When tetragonal Bi8CoZnRh2 (No. 139) is calculated with DFT-PBEsol, the density is 11.24 g/cm³, the mean distance to the nearest neighbour is 2.851 Å, the lattice constant a is 6.682 Å, the lattice constant c is 13.25 Å and the mean distance from the Co site to its 8 nearest neighbours is 2.834 Å. When triclinic MoSn5Cd6Cu12Te18Se5Br (No. 1) is calculated with r2SCAN+rVV10, the density is 6.00 g/cm³, the energy above competing phases is 91 meV/atom and the cohesive energy is 3.18 eV/atom.